DFT results

- Ce3B2N4 (Immm): r²SCAN plasma frequency 1.29 eV, rms Fermi velocity 1.14 ×10⁵ m/s, lowest plasma frequency 0.76 eV, highest plasma frequency 1.73 eV
- Ba2 Pt1 Rh1 (R3m, No. 160): r²SCAN+rVV10 plasma frequency 2.30 eV, rms Fermi velocity 4.95 ×10⁵ m/s, resistivity times mean free path 48.1 ×10⁻¹⁶ Ω m², lowest plasma frequency 1.53 eV, highest plasma frequency 2.60 eV, resistivity times mean free path along best axis 37.0 ×10⁻¹⁶ Ω m²
- ZrPdPtZn (I-4m2): r²SCAN plasma frequency 2.40 eV, rms Fermi velocity 3.63 ×10⁵ m/s, resistivity times mean free path 35.8 ×10⁻¹⁶ Ω m², lowest plasma frequency 1.48 eV, highest plasma frequency 2.74 eV, resistivity times mean free path along best axis 29.2 ×10⁻¹⁶ Ω m²
- Cu2 In1 Y2 (P4/mbm, No. 127): r²SCAN plasma frequency 3.92 eV, rms Fermi velocity 3.85 ×10⁵ m/s, resistivity times mean free path 13.4 ×10⁻¹⁶ Ω m², lowest plasma frequency 3.27 eV, highest plasma frequency 4.98 eV, resistivity times mean free path along best axis 9.22 ×10⁻¹⁶ Ω m²
- Li2AuGa (F-43m): r²SCAN plasma frequency 7.87 eV, rms Fermi velocity 11.1 ×10⁵ m/s, resistivity times mean free path 8.94 ×10⁻¹⁶ Ω m²
- Cu1 Pt9 Ti2 (P4/mmm, No. 123): r²SCAN plasma frequency 4.19 eV, rms Fermi velocity 3.49 ×10⁵ m/s, resistivity times mean free path 10.8 ×10⁻¹⁶ Ω m², lowest plasma frequency 3.81 eV, highest plasma frequency 4.37 eV, resistivity times mean free path along best axis 9.59 ×10⁻¹⁶ Ω m²
- La3 O12 Ti4 (Amm2, No. 38): r²SCAN+U plasma frequency 1.73 eV, rms Fermi velocity 2.89 ×10⁵ m/s, resistivity times mean free path 48.1 ×10⁻¹⁶ Ω m², lowest plasma frequency 1.63 eV, highest plasma frequency 1.87 eV, resistivity times mean free path along best axis 43.4 ×10⁻¹⁶ Ω m²
- Ag1 Ba2 Zn5 (Cmcm, No. 63): r²SCAN plasma frequency 2.90 eV, rms Fermi velocity 3.79 ×10⁵ m/s, resistivity times mean free path 24.4 ×10⁻¹⁶ Ω m², lowest plasma frequency 2.37 eV, highest plasma frequency 3.43 eV, resistivity times mean free path along best axis 18.1 ×10⁻¹⁶ Ω m²
- Sc2Zn15Ga2 (R-3m): r²SCAN plasma frequency 4.31 eV, rms Fermi velocity 6.82 ×10⁵ m/s, resistivity times mean free path 19.2 ×10⁻¹⁶ Ω m², lowest plasma frequency 4.03 eV, highest plasma frequency 4.82 eV, resistivity times mean free path along best axis 16.7 ×10⁻¹⁶ Ω m²
- Ag3 Ga4 (P-1, No. 2): r²SCAN plasma frequency 6.65 eV, rms Fermi velocity 10.5 ×10⁵ m/s, resistivity times mean free path 12.2 ×10⁻¹⁶ Ω m², lowest plasma frequency 5.88 eV, highest plasma frequency 7.06 eV, resistivity times mean free path along best axis 10.5 ×10⁻¹⁶ Ω m²
- Ba1 Bi2 S1 Sc2 (P4/mmm, No. 123): r²SCAN+rVV10 plasma frequency 2.83 eV, rms Fermi velocity 4.74 ×10⁵ m/s, resistivity times mean free path 30.3 ×10⁻¹⁶ Ω m², lowest plasma frequency 2.31 eV, highest plasma frequency 3.67 eV, resistivity times mean free path along best axis 20.6 ×10⁻¹⁶ Ω m²
- Nb6VW (Amm2): r²SCAN plasma frequency 4.36 eV, rms Fermi velocity 3.60 ×10⁵ m/s, resistivity times mean free path 10.4 ×10⁻¹⁶ Ω m², lowest plasma frequency 3.92 eV, highest plasma frequency 4.63 eV, resistivity times mean free path along best axis 9.60 ×10⁻¹⁶ Ω m²